Calculated properties

Ba2MgF6 (I4/mmm); DFT (r2SCAN); rigidity modulus: 37 GPa; Young's modulus: 94 GPa
Mn3(P2O7)2 (P21/c); r²SCAN+U; rigidity modulus: 46 GPa; Young's modulus: 110 GPa
MgHg$_{2}$CdSe$_{4}$ (I$\bar{4}$2m); DFT (r2SCAN); rigidity modulus: 15 GPa; Young's modulus: 40 GPa
Hf$_{3}$Zr$_{3}$VBi$_{2}$ (P$\bar{6}$2m); DFT (r2SCAN); rigidity modulus: 47.1 GPa; Young's modulus: 123 GPa; Poisson ratio (ν): 0.30; mass density: 10.5 g/cm3; modulus of hydrostatic compression: 102 GPa; universal elastic anisotropy (A$_{U}$): 0.80
CrFeRh$_{2}$ (I4/mmm); DFT (r2SCAN); rigidity modulus: 113 GPa; Young's modulus: 287 GPa; Poisson ratio (ν): 0.27; mass density: 9.83 g/cm3; modulus of hydrostatic compression: 205 GPa; universal elastic anisotropy (A$_{U}$): 1.1
CuHg2AlTe4 (Pmn21); r²SCAN+rVV10; rigidity modulus: 18.3 GPa; Young's modulus: 48.8 GPa; Poisson ratio (ν): 0.34; mass density: 6.80 g/cm3; modulus of hydrostatic compression: 49.3 GPa; universal elastic anisotropy (A$_{U}$): 0.33
LaYH$_{4}$ (I4$_{1}$/amd); DFT (r2SCAN); rigidity modulus: 46 GPa; Young's modulus: 113 GPa
MgZr$_{5}$Ru$_{4}$ (P4/mmm); DFT (r2SCAN); rigidity modulus: 68.6 GPa; Young's modulus: 176 GPa; Poisson ratio (ν): 0.28; mass density: 8.09 g/cm3; modulus of hydrostatic compression: 127 GPa
Nd2Tl (P63/mmc); DFT (r2SCAN); rigidity modulus: 21.0 GPa; Young's modulus: 55.3 GPa; Poisson ratio (ν): 0.32; mass density: 8.79 g/cm3; modulus of hydrostatic compression: 49.6 GPa; universal elastic anisotropy (A$_{U}$): 1.1
SrCuMn$_{2}$Se$_{4}$ (Cmcm); DFT (r2SCAN); rigidity modulus: 14.6 GPa; Young's modulus: 40.4 GPa; Poisson ratio (ν): 0.39; mass density: 5.50 g/cm3; modulus of hydrostatic compression: 58.4 GPa; universal elastic anisotropy (A$_{U}$): 4.1
Sr2HoMoO6 (P21/c); r²SCAN+U; rigidity modulus: 72.5 GPa; Young's modulus: 187 GPa; Poisson ratio (ν): 0.29; mass density: 6.39 g/cm3; modulus of hydrostatic compression: 150 GPa; universal elastic anisotropy (A$_{U}$): 0.26
Sc$_{5}$Ni$_{2}$Si (I4/mcm); DFT (r2SCAN); rigidity modulus: 29.5 GPa; Young's modulus: 79.6 GPa; Poisson ratio (ν): 0.35; mass density: 4.15 g/cm3; modulus of hydrostatic compression: 87.7 GPa; universal elastic anisotropy (A$_{U}$): 0.93
Ag2RhF8 (C2/m); DFT (r2SCAN); rigidity modulus: 12.6 GPa; Young's modulus: 34.0 GPa; Poisson ratio (ν): 0.35; mass density: 5.16 g/cm3; modulus of hydrostatic compression: 31.2 GPa; universal elastic anisotropy (A$_{U}$): 6.2
LaY$_{3}$Sb$_{4}$ (Cmmm); r²SCAN+rVV10; rigidity modulus: 38.5 GPa; Young's modulus: 95.9 GPa; Poisson ratio (ν): 0.25; mass density: 6.00 g/cm3; modulus of hydrostatic compression: 63.2 GPa; universal elastic anisotropy (A$_{U}$): 1.2
La$_{5}$As$_{4}$S (I4/m); DFT (r2SCAN); rigidity modulus: 44 GPa; Young's modulus: 110 GPa
Sr$_{2}$Ga$_{2}$Al (C2/m); DFT (r2SCAN); rigidity modulus: 26.1 GPa; Young's modulus: 64.1 GPa; Poisson ratio (ν): 0.23; mass density: 4.23 g/cm3; modulus of hydrostatic compression: 38.9 GPa; universal elastic anisotropy (A$_{U}$): 0.99
Ca$_{3}$Zn$_{2}$Si$_{2}$ (C2/m); DFT (r2SCAN); rigidity modulus: 31.1 GPa; Young's modulus: 76.8 GPa; Poisson ratio (ν): 0.23; mass density: 3.19 g/cm3; modulus of hydrostatic compression: 45.0 GPa; universal elastic anisotropy (A$_{U}$): 1.0
ScMnGe$_{2}$ (Pbam); DFT (r2SCAN); rigidity modulus: 69 GPa; Young's modulus: 163 GPa
CuMnInTe$_{3}$ (Cm); r²SCAN+rVV10; rigidity modulus: 17.3 GPa; Young's modulus: 46.4 GPa; Poisson ratio (ν): 0.34; mass density: 5.66 g/cm3; modulus of hydrostatic compression: 48.0 GPa; universal elastic anisotropy (A$_{U}$): 0.79
Zr$_{5}$Sn$_{3}$C (P6$_{3}$/mcm); DFT (r2SCAN); rigidity modulus: 76.3 GPa; Young's modulus: 189 GPa; Poisson ratio (ν): 0.24; mass density: 7.51 g/cm3; modulus of hydrostatic compression: 120 GPa; universal elastic anisotropy (A$_{U}$): 0.02
LaScIn$_{2}$ (P4/mmm); DFT (r2SCAN); rigidity modulus: 24.2 GPa; Young's modulus: 63.8 GPa; Poisson ratio (ν): 0.32; mass density: 6.49 g/cm3; modulus of hydrostatic compression: 58.2 GPa; universal elastic anisotropy (A$_{U}$): 6.4
GeSbS (Pnna); r²SCAN+rVV10; rigidity modulus: 11.0 GPa; Young's modulus: 28.2 GPa; Poisson ratio (ν): 0.28; mass density: 4.34 g/cm3; modulus of hydrostatic compression: 15.8 GPa; universal elastic anisotropy (A$_{U}$): 4.5
NbO$_{2}$F (Cc); DFT (r2SCAN); rigidity modulus: 42.9 GPa; Young's modulus: 79.2 GPa; Poisson ratio (ν): -0.08; mass density: 4.03 g/cm3; modulus of hydrostatic compression: 16.3 GPa; universal elastic anisotropy (A$_{U}$): 2.8 [experimental value: NbO2F (Pm-3m): bulk modulus = 24.8 GPa; NbO2F (cubic, Pm-3m): density = 4 g/cm³ (298 K)]
Ag$_{2}$MgInTe$_{4}$ (I$\bar{4}$); r²SCAN+rVV10; rigidity modulus: 7.2 GPa; Young's modulus: 20.4 GPa; Poisson ratio (ν): 0.42; mass density: 5.50 g/cm3; modulus of hydrostatic compression: 43.7 GPa; universal elastic anisotropy (A$_{U}$): 1.3
TlGaAs$_{2}$ (I$\bar{4}$2d); r²SCAN+rVV10; rigidity modulus: 32 GPa; Young's modulus: 82 GPa
C26H32N2O8 (P-1); r²SCAN+rVV10; rigidity modulus: 6.9 GPa; Young's modulus: 17.6 GPa; Poisson ratio (ν): 0.27; mass density: 1.45 g/cm3; modulus of hydrostatic compression: 12.3 GPa; universal elastic anisotropy (A$_{U}$): 1.8
MoAgAsS (P63mc); r²SCAN+rVV10; rigidity modulus: 36 GPa; Young's modulus: 97 GPa
Cu$_{2}$SCl (R3m); DFT (r2SCAN); rigidity modulus: 18 GPa; Young's modulus: 48 GPa
MgRe$_{2}$Al (P4mm); DFT (r2SCAN); rigidity modulus: 117 GPa; Young's modulus: 281 GPa
BaGa2Te4 (Cccm); r²SCAN+rVV10; rigidity modulus: 15.4 GPa; Young's modulus: 38.5 GPa; Poisson ratio (ν): 0.25; mass density: 5.35 g/cm3; modulus of hydrostatic compression: 25.1 GPa; universal elastic anisotropy (A$_{U}$): 0.30
CaBiCr$_{2}$O$_{6}$ (Pmn2$_{1}$); r²SCAN+U; rigidity modulus: 87.7 GPa; Young's modulus: 228 GPa; Poisson ratio (ν): 0.30; mass density: 6.73 g/cm3; modulus of hydrostatic compression: 189 GPa; universal elastic anisotropy (A$_{U}$): 0.10
C10H10BrNS (No. 2); r²SCAN+rVV10; rigidity modulus: 4.6 GPa; Young's modulus: 12.3 GPa; Poisson ratio (ν): 0.33; mass density: 1.73 g/cm3; modulus of hydrostatic compression: 11.8 GPa; universal elastic anisotropy (A$_{U}$): 2.5